DFT results

1. Au2GeTe2S [Cmc21]: HSE06+D3 unit cell volume (Z = 4) 617.5 Å³
2. Tl2Bi3Cu3S7 [Cm]: DFT (r2SCAN) unit cell volume (30 atoms) 708.0 Å³
3. Ag-Ni-Cu-Sn compound AgNi8CuSn2 [P3m1]: DFT-PBEsol unit cell volume (Z = 1) 149.1 Å³
4. ordered ZnS0.5Te0.5 [R3m]: Stillinger-Weber (force field) unit cell volume (hexagonal axes, 12 atoms) 291.3 Å³, volume per atom 24.28 Å³
5. lanthanum gallium carbide (La6Ga2C) [P21/c]: DFT (r2SCAN) unit cell volume 536.8 Å³, number of formula units Z 2
6. niobium subcarbide (Nb2C) [P-3m1]: MACE-MPA-0 (machine-learned potential) unit cell volume (3 atoms) 42.18 Å³
7. rock-salt aluminum nitride: PBE+D3 unit cell volume 66.27 Å³, number of atoms in the cell 8
8. WTaCN [Pm]: DFT-PBEsol unit cell volume (16 atoms) 168.6 Å³
9. Ba2Fe2OS2F2 [I4/mmm]: DFT (r2SCAN) unit cell volume (Z = 2) 324.0 Å³
10. Cr-Al compound Cr4Al11 [P-1]: DFT-PBEsol unit cell volume 215.9 Å³, number of formula units Z 1
11. cesium copper niobium selenide (Cs2CuNbSe4) [Fddd]: SCAN unit cell volume (Z = 8) 2176 Å³
12. lithium yttrium sulfide (LiYS2) [I41/amd]: DFT-PBEsol unit cell volume 317.5 Å³, number of atoms in the cell 16, volume per atom 19.84 Å³
13. magnesium chromium molybdenum oxide (Mg7CrMo16O32) [I222]: r²SCAN+U unit cell volume 1361 Å³, number of atoms in the cell 112
14. AgPbAsO4 [P-1]: DFT-PBEsol unit cell volume 213.7 Å³, number of atoms in the cell 14, volume per atom 15.27 Å³
15. cinnabar-type mercuric selenide: PET-OMAD-S (machine-learned potential) unit cell volume (Z = 3) 152.0 Å³, volume per atom 25.33 Å³
16. aluminum gallium phosphide (AlGa3P4) [Amm2]: MACE-MPA-0 (machine-learned potential) unit cell volume 349.6 Å³, number of formula units Z 2
17. Ru3GeSi2 [P4/mmm]: DFT-PBEsol unit cell volume 76.27 Å³, number of formula units Z 1, volume per atom 12.71 Å³
18. Fe6CoGe [R-3m]: DFT (r2SCAN) unit cell volume (hexagonal axes) 283.7 Å³, number of formula units Z 3
19. TaZrC2 [P-6]: SOGGA unit cell volume (Z = 3) 156.5 Å³
20. BaTiF6 [Cmme]: DFT (r2SCAN) unit cell volume (Z = 4) 442.4 Å³, volume per atom 13.83 Å³
21. B2 TiCu: MACE-MPA-0 (machine-learned potential) unit cell volume (2 atoms) 29.19 Å³, volume per atom 14.60 Å³
22. Ca2O(OH)2 [P-3m1]: r²SCAN+rVV10 unit cell volume (Z = 1) 82.04 Å³
23. ZrRh6Ga [P4/mmm]: PET-OMat-S (machine-learned potential) unit cell volume 118.9 Å³, number of formula units Z 1
24. BiF3 [Cmcm]: PBEsol+D3(BJ) unit cell volume 210.5 Å³, number of atoms in the cell 16